Calculated properties

- In3Ga3S3Te2Se (P31m): r²SCAN+D3(BJ) cell volume 329.5 Å³, number of formula units Z 1
- TiSe (P-6m2): MS-PBEl volume of the conventional unit cell (Z = 1) 34.25 Å³
- In₃AlPAs₃ (P3m1, no. 156): GGA-PBEsol unit cell volume 208.8 Å³, number of formula units Z 1
- Y₃MoRu₄ (P4/mmm, no. 123): DFT-LDA unit-cell volume 138.1 Å³, number of formula units Z 1
- ordered NbAs₀.₂₅P₀.₇₅ (C2, no. 5): GGA-PBEsol volume of the unit cell (16 atoms) 255.2 Å³, volume per atom 15.95 Å³
- ordered Ta₁.₅Nb₁.₅CAs₂ (P-3m1, no. 164): MACE-MPA-0 (machine-learned potential) volume of the unit cell 186.1 Å³, number of atoms in the cell 12
- HfTaNbAu (I4/mmm, no. 139): MS1 volume of the conventional unit cell (Z = 4) 290.3 Å³, volume per atom 18.14 Å³
- vanadium pentoxide (V₂O₅) (P2₁/m, no. 11): r²SCAN+U+rVV10 unit cell volume (Z = 4) 340.8 Å³, volume per atom 12.17 Å³
- MoTaW2 (P4mm): GGA-PBE unit cell volume 65.54 Å³, number of formula units Z 1, volume per atom 16.39 Å³
- InGa3P3Sb (P3m1): HSE cell volume V (8 atoms) 190.0 Å³
- RbMnCl3 (Pm-3m): r²SCAN+U unit cell volume 130.4 Å³, number of atoms in the cell 5, volume per atom 26.08 Å³
- BiTaC₂ (P3m1, no. 156): PET-MAD-S 1.6 (machine-learned potential) conventional cell volume 143.2 Å³, number of formula units Z 2
- YInTe₂ (R-3m, no. 166): r²SCAN+rVV10 unit cell volume (hexagonal axes, 12 atoms) 399.0 Å³
- Bi2SbTe4 (Imma): r²SCAN cell volume 992.0 Å³, number of atoms in the cell 28
- LaCoGeSi (P2₁/m, no. 11): r²SCAN cell volume V 148.0 Å³, number of atoms in the cell 8, volume per atom 18.50 Å³
- V₂CH₂ (C2/m, no. 12): r²SCAN unit cell volume (10 atoms) 95.10 Å³